Calculated properties

formula, space group, method, result
TiFePtNi, P4mm, GGA-PBEsol, unit cell volume (4 atoms) 52.58 Å³; volume per atom 13.14 Å³
NaAl7O2N6, P2/m, r2SCAN meta-GGA, unit cell volume 351.0 Å³; number of formula units Z 2
PdTl2F3Br, Amm2, PET-OMAD-S (machine-learned potential), unit cell volume (Z = 2) 307.0 Å³
BeHg2SeTe2, P3m1, r2SCAN meta-GGA, unit cell volume 175.9 Å³; number of atoms in the cell 6; volume per atom 29.31 Å³
Al10Ru2Sm, Cmcm, r2SCAN meta-GGA, unit cell volume (Z = 4) 841.9 Å³
ZnPb4Se5, R-3m, GFN1-xTB (tight binding), "unit cell volume (hexagonal axes, 30 atoms) 755.0 Å³"
PuAgTlTe3, Cmcm, r2SCAN+rVV10, unit cell volume (24 atoms) 751.7 Å³; volume per atom 31.32 Å³
Ga6InSb5As2, R3m, GGA-PBEsol, unit cell volume (hexagonal axes) 1162 Å³; number of atoms in the cell 42
Ac5C2Br9, P-1, r2SCAN meta-GGA, unit cell volume 989.4 Å³; number of atoms in the cell 32
Ti5In2N3, R-3m, r2SCAN meta-GGA, "unit cell volume (hexagonal axes, Z = 3) 399.6 Å³"
TlCsF2, C2/m, r2SCAN meta-GGA, unit cell volume (16 atoms) 400.5 Å³; volume per atom 25.03 Å³
TiSrBr6, R-3m, GGA-PBEsol, "unit cell volume (hexagonal axes, Z = 3) 983.5 Å³"
Ca6As3Br2Cl, P31m, GGA-PBEsol, unit cell volume 363.6 Å³; number of formula units Z 1
half-Heusler SnCuMg, -, PET-OMAD-S (machine-learned potential), unit cell volume (Z = 4) 232.6 Å³
SrMgAl4, P6/mmm, HSE06 hybrid DFT, unit cell volume (Z = 1) 134.3 Å³
AlPd8, I4/mmm, r2SCAN meta-GGA, unit cell volume 264.7 Å³; number of formula units Z 2